Calculations on HfVO4 (C2/m) (at 300 K) with r²SCAN+U yield a grain-interior phonon thermal conductivity parallel to a at 100 nm grain size of 4.3 W/(m K), a b-axis lattice thermal conductivity of a single 100 nm grain of 6.6 W/(m K) and a phonon thermal conductivity in the c direction inside one 100 nm grain of 3.6 W/(m K). With r2SCAN, we obtain for Ba3(AsO4)2 (R-3m, No. 166) (300 K) a grain-interior phonon thermal conductivity parallel to a at 100 nm grain size of 1.1 W/(m K), a b-axis lattice thermal conductivity of a single 100 nm grain of 1.1 W/(m K) and a phonon thermal conductivity in the c direction inside one 100 nm grain of 1.4 W/(m K). Calculations on the barium strontium manganese oxide BaSrMn2O5 (P4/mmm, No. 123) (600 K) with r²SCAN+U yield a grain-interior phonon thermal conductivity parallel to a at 100 nm grain size of 3.7 W/(m K), a b-axis lattice thermal conductivity of a single 100 nm grain of 3.7 W/(m K) and a phonon thermal conductivity in the c direction inside one 100 nm grain of 2.0 W/(m K). Calculations on CdI2-type MgI2 (300 K) with r²SCAN+rVV10 yield a grain-interior phonon thermal conductivity parallel to a at 100 nm grain size of 3.0 W/(m K), a b-axis lattice thermal conductivity of a single 100 nm grain of 3.0 W/(m K) and a phonon thermal conductivity in the c direction inside one 100 nm grain of 0.46 W/(m K). Calculations on Nd4O4Se3 (Amm2, No. 38) (600 K) with r2SCAN yield a grain-interior phonon thermal conductivity parallel to a at 100 nm grain size of 2.4 W/(m K), a b-axis lattice thermal conductivity of a single 100 nm grain of 3.0 W/(m K) and a phonon thermal conductivity in the c direction inside one 100 nm grain of 1.0 W/(m K). With r²SCAN+rVV10, we obtain for RbAgZrSeS2 (P21/m) (at 300 K) a grain-interior phonon thermal conductivity parallel to a at 100 nm grain size of 0.52 W/(m K), a b-axis lattice thermal conductivity of a single 100 nm grain of 1.5 W/(m K) and a phonon thermal conductivity in the c direction inside one 100 nm grain of 0.65 W/(m K). With r2SCAN, we obtain for the gold gallium sulfide AuGaS2 (Cc, No. 9) (300 K) a grain-interior phonon thermal conductivity parallel to a at 100 nm grain size of 2.1 W/(m K), a b-axis lattice thermal conductivity of a single 100 nm grain of 1.0 W/(m K) and a phonon thermal conductivity in the c direction inside one 100 nm grain of 1.5 W/(m K). With r2SCAN, we obtain for the cadmium beryllium selenide CdBe2Se3 (Fdd2, No. 43) (600 K) a grain-interior phonon thermal conductivity parallel to a at 100 nm grain size of 1.9 W/(m K), a b-axis lattice thermal conductivity of a single 100 nm grain of 1.6 W/(m K) and a phonon thermal conductivity in the c direction inside one 100 nm grain of 1.7 W/(m K).